Task: estimate the HSE06 + spin-orbit coupling result for Al0.6875Ga0.3125Sb/In0.0625Ga0.9375Sb on In0.0625Ga0.9375Sb(001).
Answer: conduction band lineup (In$_{0.0625}$Ga$_{0.9375}$Sb measured from Al$_{0.6875}$Ga$_{0.3125}$Sb) -0.569 eV, valence band lineup (Al$_{0.6875}$Ga$_{0.3125}$Sb measured from In$_{0.0625}$Ga$_{0.9375}$Sb) -0.319 eV, calculated band gap E$_g$ of Al$_{0.6875}$Ga$_{0.3125}$Sb 1.365 eV and calculated band gap E$_g$ of In$_{0.0625}$Ga$_{0.9375}$Sb 0.478 eV

Task: estimate the r2SCAN result for Co3Zn22 [C2/m].
Answer: 3d-projected electron count per Co site in the occupied bands 8.3, centre of gravity of the occupied Co 3d states with respect to the Fermi energy -1.46 eV, 3d-projected electron count per Zn site in the occupied bands 10 and centre of gravity of the occupied Zn 3d states with respect to the Fermi energy -7.73 eV

Q: What does GW (G₀W₀@r2SCAN) give for pyrite-type PtAs$_2$?
A: The quasiparticle weight at the valence band maximum is 0.79 and the quasi-particle pole strength at the conduction band bottom is 0.78.

Task: estimate the r2SCAN+D4 result for C$_{10}$H$_{24}$P$_2$O$_4$ [C2/m].
Answer: calculated bandgap energy 3.72 eV

Q: What does r2SCAN give for AgZn$_5$C$_3$ [P$\bar{1}$]?
A: The ΔE$_f$ is 0.01 eV per atom.

Task: estimate the HSE06 result for CaInAlF6 [P312].
Answer: clamped-ion dielectric permittivity ε(∞) 2.23, refraction index 1.49, linear birefringence 0.009, electronic zero-frequency reflectivity R(0) 0.039 and electronic polarizability 10.5 Å³ per formula unit

Task: estimate the r2SCAN result for BiTi$_8$O$_7$ [Cmmm].
Answer: rigidity modulus 91 GPa and Young's modulus E 231 GPa

Task: estimate the r2SCAN+SOC result for VHfTaC$_3$ [P$\bar{3}$m1].
Answer: average DOS within approximately ±0.4 eV of the Fermi level 0.320 states/eV per atom

Q: What does DD-RSH-CAM give for an oxygen monovacancy in Rb$_2$Cd(SeO$_3$)$_2$ [R$\bar{3}$m]?
A: The (+1/+2) thermodynamic transition level above the valence band edge is 2.15 eV, the (+1/+2) thermodynamic transition level below the conduction band edge is 5.36 eV, the (0/+1) thermodynamic transition level above the valence band edge is 3.51 eV, the (0/+1) thermodynamic transition level below the conduction band edge is 4.00 eV, the (−1/0) thermodynamic transition level above the valence band edge is 6.20 eV and the (−1/0) thermodynamic transition level below the conduction band edge is 1.30 eV.

Task: estimate the r2SCAN result for HfTiSi2S8 [I-4m2] (-2.25% uniaxial strain along [100]).
Answer: volume 19.9 Å³ per atom

Q: What does r2SCAN+rVV10 give for spinel Y$_2$MgSe$_4$?
A: The E_above_hull is 7 meV per atom, the cohesive energy E$_c$ is 5.02 eV per atom and the ρ$_{calc}$ is 4.42 g/cc.

Q: What does DD-r2SCANH give for CuAlSSe [I2$_1$2$_1$2$_1$]?
A: The calculated direct gap E$_g$,dir is 2.924 eV.